amorphous MgAl2O4, Ge on Al's site, mean over sites by HSE (remark: this method failed its lab check; a learned potential made the glass) -> ε(0/1+) − Ev 4.06 eV, Ec − ε(0/1+) 1.11 eV, ε(1-/0) − Ev 3.11 eV, Ec − ε(1-/0) 2.07 eV, ε(1-/1+) − Ev 3.59 eV, Ec − ε(1-/1+) 1.59 eV
bixbyite indium(III) oxide(111) surface by r²SCAN -> E_vac − E_VBM 6.44 eV; vs expt.: In2O3 (Ia-3): surface ionisation energy = 8.15 eV